Calculated properties

compound, space group, method, result
Hf2 Ni1 Zn3, "Pmm2, #25", r2SCAN, elastic stiffness C11 157 GPa; elastic stiffness C12 89.5 GPa; elastic stiffness C13 91.1 GPa; elastic stiffness C22 237 GPa; elastic stiffness C23 85.5 GPa; elastic stiffness C33 241 GPa
EuCuIn4, Cmcm, r2SCAN, formation energy -0.4 eV atom⁻¹